1. two-layer pseudowollastonite (CaSiO3), P-for-Si substitution, Wyckoff position 4e (0, 0.84, 0.25), at the chemical potential limit most favorable to the defect: r2SCAN with HSE06 band edges formation energy with Fermi level at valence band top (charge +1) -3.18 eV, formation energy with Fermi level at valence band top (charge -1) 6.39 eV
2. ScIn(BO3)2 (space group R-3, #148), Sc vacancy, at the allowed chemical potentials that minimize its formation energy: r2SCAN with HSE06 band edges formation energy with Fermi level at valence band top (charge +1) 6.89 eV, formation energy with Fermi level at valence band top (charge -2) 10.27 eV, formation energy with Fermi level at valence band top (charge -3) 12.97 eV
3. Bi2O3 (space group P-421c), interstitial O, in the growth that favours it most: r2SCAN with HSE06 band edges (remark: further charges may be stable) formation energy with Fermi level at valence band top (charge 0) 1.40 eV, formation energy with Fermi level at valence band top (charge -2) 4.32 eV
4. chalcopyrite CuGaS2 (space group I-42d, #122), Cu vacancy, at the allowed chemical potentials that minimize its formation energy: r2SCAN with HSE06 band edges formation energy with Fermi level at valence band top (charge 0) 0.53 eV, formation energy with Fermi level at valence band top (charge -1) 0.62 eV
5. KNaS (space group Pnma), K on Na's site, in the growth that favours it most: r2SCAN with HSE06 band edges formation energy with Fermi level at valence band top (charge 0) 0.34 eV
6. DyPdBi (space group F-43m), Sn on Bi's site, in the growth that favours it most: r2SCAN with HSE06 band edges (remark: Its formation energy is below zero at every Fermi level, so either the crystal takes up this defect in bulk, or a competing phase that would limit it isn't listed) formation energy with Fermi level at valence band top (charge 0) -0.26 eV, formation energy with Fermi level at valence band top (charge -1) -0.25 eV
7. LaY3O6 (space group C2, #5), Dy-for-La substitution, 2a position (0, 0, 0), optimal growth conditions for forming this defect: r2SCAN with HSE06 band edges (remark: further charges may be stable) formation energy with Fermi level at valence band top (charge 0) -0.07 eV
8. Ag2SnSeS2 (space group Cmc21), Ag vacancy, in the growth that favours it most: r2SCAN+rVV10 with HSE06 band edges formation energy with Fermi level at valence band top (charge 0) 1.10 eV, formation energy with Fermi level at valence band top (charge -1) 1.18 eV
9. scheelite-type KTcO4 (space group I41/a), interstitial H, in the growth that favours it most: r2SCAN with HSE06 band edges formation energy with Fermi level at valence band top (charge +1) -2.09 eV, formation energy with Fermi level at valence band top (charge 0) 1.15 eV
10. Te2SeO7 (space group Pmn21, #31), interstitial Li atom, equilibrated with the crystal's decomposition phases: r2SCAN+rVV10 with HSE06 band edges (remark: further charges may be stable) formation energy with Fermi level at valence band top (charge +1) -1.42 eV
11. BeCdSn2As4 (space group I-4, #82), Sn-on-Be antisite, at the allowed chemical potentials that minimize its formation energy: r2SCAN+rVV10 with HSE06 band edges (remark: further charges may be stable) formation energy with Fermi level at valence band top (charge +2) -0.21 eV, formation energy with Fermi level at valence band top (charge +1) 0.60 eV, formation energy with Fermi level at valence band top (charge 0) 1.43 eV
12. ordered In0.5Al0.5P (space group I-42d, #122), C-for-P substitution, at the allowed chemical potentials that minimize its formation energy: r2SCAN with HSE06 band edges formation energy with Fermi level at valence band top (charge +1) 3.22 eV, formation energy with Fermi level at valence band top (charge 0) 2.93 eV, formation energy with Fermi level at valence band top (charge -1) 2.99 eV
13. CsPbAsO4 (space group P21/m, #11), Tl-for-Pb substitution, at the allowed chemical potentials that minimize its formation energy: r2SCAN with HSE06 band edges formation energy with Fermi level at valence band top (charge +1) -0.89 eV, formation energy with Fermi level at valence band top (charge 0) 1.02 eV, formation energy with Fermi level at valence band top (charge -1) 2.51 eV
14. YBO2Se (space group Cmc21, #36), Se-on-B antisite, at the allowed chemical potentials that minimize its formation energy: r2SCAN with HSE06 band edges formation energy with Fermi level at valence band top (charge +1) 3.98 eV, formation energy with Fermi level at valence band top (charge 0) 4.04 eV, formation energy with Fermi level at valence band top (charge -1) 5.32 eV, formation energy with Fermi level at valence band top (charge -2) 8.13 eV, formation energy with Fermi level at valence band top (charge -3) 9.97 eV
15. stannite CuZn2GaSe4 (space group I-42m, #121), Cu-on-Zn antisite, at the allowed chemical potentials that minimize its formation energy: r2SCAN with HSE06 band edges (remark: further charges may be stable) formation energy with Fermi level at valence band top (charge -1) 0.89 eV
16. stibnite Sb2S3, S vacancy, Wyckoff position 4c at (0.2, 0.25, 0.31), growth conditions giving the defect its lowest formation energy: r2SCAN+rVV10 with HSE06 band edges (remark: further charges may be stable) formation energy with Fermi level at valence band top (charge +2) -1.10 eV, formation energy with Fermi level at valence band top (charge 0) 1.20 eV